Computed values

* Al2In2PAsSb2 (Cm), -1.5% axial strain in the [100] direction: r²SCAN lowest optical phonon at the zone centre (negative if imaginary) 38.17 cm⁻¹